DFT results

r²SCAN run on orthorhombic GeRuS [Pmn2_1] finished: mean on site force constant (Ge) = 181 N/m, mean on site force constant (Ru) = 289 N/m, mean on site force constant (S) = 212 N/m
r2SCAN+rVV10 run on ZrRh3(100)/Sb2Se3(100) junction finished: shortest distance across = 2.37 Å, interface dipole = -0.46 eV
r2SCAN+rVV10 run on monoclinic NaLiMgSiS4 [Pc] finished: magnetic moment = 0.00 μB per atom
r2SCAN with spin–orbit coupling run on MoSb2O6 [P-1] finished: undoped Seebeck coefficient (best conducting, 900 K) = -301 μV/K, undoped Seebeck coefficient (second, 900 K) = -636 μV/K, undoped Seebeck coefficient (third, 900 K) = 538 μV/K
r2SCAN+rVV10 run on orthorhombic FrCuUSe3 [Cmcm] finished: electrons per atom (filled shells, Cu 3d) = 9.7, band centre from the valence band top (filled shells, Cu 3d) = -2.26 eV, electrons per atom (filled shells, U 6d) = 2.4, electrons per atom (filled shells, U 5f) = 2.9, band centre from the valence band top (filled shells, U 5f) = -0.67 eV, electrons per atom (filled shells, Se 4p) = 4.6
r²SCAN run on monoclinic NaAlMo2O8 (sodium aluminum molybdate) [C2/c] finished: hole Frohlich coupling = 7.84, mean longitudinal polar phonon = 59 meV
r2SCAN+rVV10 run on rhombohedral LiInSn2Cl6 [R3] finished: hole mass (in the ab plane) = 0.84 m_e, hole mass (along c) = 0.64 m_e
r2SCAN+rVV10 run on BaSb2S4 [P21/c] finished: distance to the next valence band = 0.00 eV
r²SCAN run on cubic calcium metagermanate perovskite [Pm-3m] (remark: doubtful: two programs disagree under PBEsol) finished: static dielectric constant = 38.2; vs experiment: CaGeO3 (perovskite, Pnma): static permittivity = 25 (approximate, decompressed high-pressure phase, infrared reflectivity)
r2SCAN with spin–orbit coupling run on triclinic C6H6CdINO3 [P-1] finished: r2SCAN gap with the coupling = 3.33 eV
HSE run on Li2PbPuBr8 [P-1] finished: calculated least direct gap = 1.50 eV
HSE run on cubic VRuAs(311) slab [F-43m], outermost layer V, subsurface As, from the bulk band edges finished: surface electron affinity = 3.98 eV
r²SCAN run on orthorhombic Cu2AgGa [Pmmn] finished: mean Bader basin volume (Cu) = 12.4 Å³, mean Bader basin volume (Ag) = 16.7 Å³, mean Bader basin volume (Ga) = 13.7 Å³
r2SCAN with spin–orbit coupling run on monoclinic C3H12Ga2N2Se7 [P2_1] finished: valence spin splitting = 16 meV, conduction spin splitting = 0.00 meV
r2SCAN+U+rVV10 run on NiMn2O6 [P-31m] finished: magnetisation = 0.76 T
r2SCAN+rVV10 run on triclinic C18H14Cl2OTi [P-1] finished: calculated least direct gap = 2.39 eV
r2SCAN+rVV10 run on rhombohedral IrTe6Br3 [R-3c] finished: energy above hull = 0.0 meV/atom, cohesive energy = 3.03 eV/atom, density = 6.42 g/cm³, formation energy with spin-orbit coupling = -0.304 eV/atom
r²SCAN run on triclinic Ag6BiF12(010) slab [P-1], outermost layer a half-occupied layer of F, subsurface Ag, a half-occupied layer of F and Ag, from the bulk band edges finished: surface ionization energy = 6.66 eV
GGA-PBEsol run on monoclinic HfSn2GeO8 [P2/m] finished: formation energy = -2.21 eV per atom
vdW-DF-cx run on hexagonal LiBaBi(11-20) slab [P6_3/mmc], slab thickness = 12.4 Å finished: surface energy = 0.83 J/m²
r2SCAN+rVV10 run on rhombohedral Si3BC3P [R3m] finished: bulk modulus = 209 GPa
r2SCAN+rVV10 run on I4/mmm In(101) on Pm-3m LaB6(111), fit 2 finished: work of separation = 0.960 J/m², shortest distance across = 2.44 Å, contact potential = 0.129 eV
r²SCAN run on monoclinic HfMoSb4 [Cm] finished: states at Fermi level with spin-orbit coupling = 0.08 per eV per atom
r²SCAN run on tetragonal ScVRh4Ga2 [P4/mmm] finished: wavelength (dip in reflectance) = 480 nm, reflectance (dip in reflectance) = 39 %